{"formula": "Sc₃NiAl₂", "sg": "P4/mmm, tetragonal", "xc": "r2SCAN", "reflectivity at 450 nm [%]": 47, "reflectivity at 550 nm [%]": 52, "reflectivity at 633 nm [%]": 53, "reflectivity at 650 nm [%]": 53}